Computed values

crystal	space group	observed	theory	result
Sr4Fe4O11	No. 65	-	r²SCAN+U	hull distance 0.0 meV atom⁻¹; density 5.37 g/cm³
AgCoPO4	No. 82	-	r²SCAN+U	hull distance 23 meV atom⁻¹; density 4.33 g/cm³
Ba2CaCuMn2F14	C2/c	-	r²SCAN+U	hull distance 0.0 meV atom⁻¹; density 4.58 g/cm³
Rb2Al2P2O	C2/m	-	DFT (r2SCAN)	hull distance 4 meV atom⁻¹; cohesive energy 3.94 eV atom⁻¹; density 3.18 g/cm³
BaBePH	No. 156	-	DFT (r2SCAN)	hull distance 0.0 meV atom⁻¹; cohesive energy 3.70 eV atom⁻¹; density 4.25 g/cm³
NaScVF6	P42nm	-	r²SCAN+U	hull distance 8 meV atom⁻¹; density 3.27 g/cm³
manganese(III) oxide	No. 15	Mn2O3 (cubic, Ia-3): density 5 g/cm³ (298 K)	r²SCAN+U	hull distance 42 meV atom⁻¹; density 5.05 g/cm³
MgTiNi2Bi2	No. 122	-	DFT (r2SCAN)	hull distance 0.0 meV atom⁻¹; cohesive energy 3.70 eV atom⁻¹; density 8.86 g/cm³; formation enthalpy with spin-orbit coupling -0.280 eV atom⁻¹
Li5YO4	P2/m	-	DFT (r2SCAN)	hull distance 39 meV atom⁻¹; cohesive energy 4.76 eV atom⁻¹; density 3.20 g/cm³
KGeVS3	No. 11	-	DFT (r2SCAN)	hull distance 53 meV atom⁻¹; cohesive energy 4.07 eV atom⁻¹; density 3.14 g/cm³
RbTl2MnCl6	P21/c	-	r²SCAN+U+rVV10	hull distance 88 meV atom⁻¹; density 4.40 g/cm³; formation enthalpy with spin-orbit coupling -1.383 eV atom⁻¹
PuPO	Cmcm	-	DFT (r2SCAN)	hull distance 0.0 meV atom⁻¹; cohesive energy 5.48 eV atom⁻¹; density 9.75 g/cm³